Simulation summary

We ran HSE06 on nitrogen-site oxygen in Ca<sub>4</sub>N<sub>2</sub>ClI (R-3m, No. 166) (substituted fraction x = 1/8) and found that its theoretical widest band gap in the vicinity of the Fermi level is 3.160 eV and its theoretical HOMO-LUMO energy gap ΔE<sub>HL</sub> is 0.000 eV.